First-principles data

crystal; symmetry; case; method; remark; result
AgNO₃; R3̄c, #167; +4.5% shear strain between [0001] and [11-20]; r²SCAN; without LO-TO splitting; top zone-centre optical mode 1336 1/cm
RuNi₂Si₄; R3̄m, #166; -; GGA-PBEsol; without LO-TO splitting; top zone-centre optical mode 401 1/cm
ordered In₀.₂₅Ga₀.₇₅As; P4̄3m, #215; In(Ga) center, in the growth that favours it most; r²SCAN+rVV10 with HSE06 band edges; -; defect formation energy E^f for a mid-gap Fermi level 0.03 eV
AuNiCo6In4; P3m1; -; vdW-DF2; -; "N(E) within ~0.4 eV of EF 1.141 states/eV per atom; spin polarization around the Fermi energy -56.58 %; largest atomic spin magnetic moment 1.693 μB"